Simulation summary

r²SCAN+rVV10 predicts that Ba2MgS3 in Pnma, orthorhombic has a volume of the conventional unit cell (24 atoms) of 661.0 Å³.

PET-OMat (a learned potential that was trained on PBE), at its own relaxed structure and not DFT's gives hexagonal Mn5Si3 in P63/mcm, hexagonal a cell volume V of 187.4 Å³ and a number of formula units Z of 2.